Calculated properties

When Mg1 Sb2 Te4 in C2/m, No. 12 is calculated with r2SCAN+rVV10, the electrons per atom (filled shells, Sb 5s) is 2.0, the band centre from the valence band top (filled shells, Sb 5s) is -8.82 eV, the electrons per atom (filled shells, Sb 5p) is 2.7, the electrons per atom (filled shells, Te 5s) is 1.9, the band centre from the valence band top (filled shells, Te 5s) is -11.07 eV and the electrons per atom (filled shells, Te 5p) is 4.5.
We ran r2SCAN+rVV10 on C14H12BrNO4 in C2 and found that its electrons per atom (filled shells, C 2p) is 2.7, its band centre from the valence band top (filled shells, C 2p) is -4.58 eV, its electrons per atom (filled shells, H 1s) is 0.6, its band centre from the valence band top (filled shells, H 1s) is -6.03 eV, its electrons per atom (filled shells, O 2p) is 4.7 and its band centre from the valence band top (filled shells, O 2p) is -3.21 eV.
When Ba2Pt6CuSi in R-3m is calculated with DFT-r2SCAN, the electrons per atom (filled shells, Si 3p) is 2.9 and the band centre from the Fermi level (filled shells, Si 3p) is -4.16 eV.
We ran r2SCAN+rVV10 on Cs8 F3 H5 in R-3m, No. 166 and found that its electrons per atom (filled shells, Cs 5p) is 5.9, its band centre from the valence band top (filled shells, Cs 5p) is -8.50 eV, its electrons per atom (filled shells, H 1s) is 1.6, its band centre from the valence band top (filled shells, H 1s) is -0.71 eV, its electrons per atom (filled shells, F 2p) is 5.8 and its band centre from the valence band top (filled shells, F 2p) is -3.59 eV.
We ran r2SCAN+U on CuMg14CoO16 (copper magnesium cobalt oxide) in Pmmm, No. 47 and found that its electrons per atom (filled shells, Cu 3d) is 9.3, its band centre from the valence band top (filled shells, Cu 3d) is -2.68 eV, its electrons per atom (filled shells, Co 3d) is 7.2, its band centre from the valence band top (filled shells, Co 3d) is -3.26 eV, its electrons per atom (filled shells, O 2p) is 5.5 and its band centre from the valence band top (filled shells, O 2p) is -3.66 eV.
When the Sc-Co-Ga compound ScCo6Ga5 in Cmmm, No. 65 is calculated with DFT-r2SCAN, the electrons per atom (filled shells, Sc 3d) is 2.1, the band centre from the Fermi level (filled shells, Sc 3d) is -2.44 eV, the electrons per atom (filled shells, Co 3d) is 8.0, the band centre from the Fermi level (filled shells, Co 3d) is -1.75 eV, the electrons per atom (filled shells, Ga 4s) is 1.1 and the band centre from the Fermi level (filled shells, Ga 4s) is -7.47 eV.
When Ba2YPuO6 (barium yttrium plutonium oxide) in I4/m, No. 87 is calculated with r2SCAN+U, the electrons per atom (filled shells, Ba 5p) is 5.9, the band centre from the valence band top (filled shells, Ba 5p) is -11.20 eV, the electrons per atom (filled shells, Y 4d) is 1.3, the band centre from the valence band top (filled shells, Y 4d) is -2.59 eV, the electrons per atom (filled shells, Pu 6d) is 1.7 and the band centre from the valence band top (filled shells, Pu 6d) is -2.97 eV.
We ran DFT-r2SCAN on MnNiIr2 in I-4m2 and found that its electrons per atom (filled shells, Mn 3d) is 5.6, its band centre from the Fermi level (filled shells, Mn 3d) is -2.98 eV, its electrons per atom (filled shells, Ni 3d) is 8.8, its band centre from the Fermi level (filled shells, Ni 3d) is -2.12 eV, its electrons per atom (filled shells, Ir 5d) is 8.0 and its band centre from the Fermi level (filled shells, Ir 5d) is -3.64 eV.
When C26H34Ag2N10O6 in P-1, No. 2 is calculated with r2SCAN+rVV10, the electrons per atom (filled shells, N 2p) is 3.9, the band centre from the valence band top (filled shells, N 2p) is -4.37 eV, the electrons per atom (filled shells, H 1s) is 0.6 and the band centre from the valence band top (filled shells, H 1s) is -6.16 eV.
When Y2Co4AlGe3 (yttrium cobalt aluminum germanide) in P-4m2, No. 115 is calculated with DFT-r2SCAN, the electrons per atom (filled shells, Y 4d) is 2.1, the band centre from the Fermi level (filled shells, Y 4d) is -2.67 eV, the electrons per atom (filled shells, Co 3d) is 8.0, the band centre from the Fermi level (filled shells, Co 3d) is -1.79 eV, the electrons per atom (filled shells, Al 3p) is 2.2 and the band centre from the Fermi level (filled shells, Al 3p) is -3.61 eV.
We ran r2SCAN+rVV10 on C14H22N8O12 in P-1 and found that its electrons per atom (filled shells, N 2p) is 2.6 and its band centre from the valence band top (filled shells, N 2p) is -7.43 eV.
When KLiAg2Cl6 (potassium lithium silver chloride) in P1, No. 1 is calculated with r2SCAN+rVV10, the electrons per atom (filled shells, K 3p) is 6.0, the band centre from the Fermi level (filled shells, K 3p) is -12.26 eV, the electrons per atom (filled shells, Ag 4d) is 9.5, the band centre from the Fermi level (filled shells, Ag 4d) is -3.60 eV, the electrons per atom (filled shells, Cl 3p) is 5.6 and the band centre from the Fermi level (filled shells, Cl 3p) is -2.48 eV.